Calculated properties

## GaN/Al<sub>x</sub>Ga<sub>1−x</sub>N (x = 0.375) interface, strained to AlN (0001)
HSE06 + spin-orbit coupling results
remark: this method failed a lab check: barrier for holes
hole barrier from the first layer into the second: 0.356 eV

## Al<sub>0.3125</sub>Ga<sub>0.6875</sub>As<sub>0.25</sub>Sb<sub>0.75</sub>/Al<sub>x</sub>Ga<sub>1−x</sub>Sb (x = 0.75) interface, strained to InP<sub>0.625</sub>Sb<sub>0.375</sub> (001)
HSE06 + spin-orbit coupling results
hole barrier from the first layer into the second: 0.163 eV
calculated first layer's gap: 0.694 eV
calculated second layer's gap: 1.378 eV

## SrZr<sub>x</sub>Ti<sub>1−x</sub>O<sub>3</sub> (x = 0.25)/Ba<sub>x</sub>Pb<sub>1−x</sub>HfO<sub>3</sub> (x = 0.5) interface, strained to PrScO<sub>3</sub> (001)
a dielectric-dependent hybrid + spin-orbit coupling results
hole barrier from the first layer into the second: -0.427 eV
calculated first layer's gap: 3.661 eV
calculated second layer's gap: 3.961 eV

## NaTaO<sub>3</sub>/PbZr<sub>x</sub>Ge<sub>1−x</sub>O<sub>3</sub> (x = 0.25) interface, strained to SrTiO<sub>3</sub> (001)
a dielectric-dependent hybrid + spin-orbit coupling results
hole barrier from the first layer into the second: -1.01 eV
calculated first layer's gap: 4.45 eV
calculated second layer's gap: 3.25 eV